When ZnCo2Ge [Fm-3m] is calculated with DFT-r2SCAN, the unit cell volume (Z = 4) is 184.0 Å³.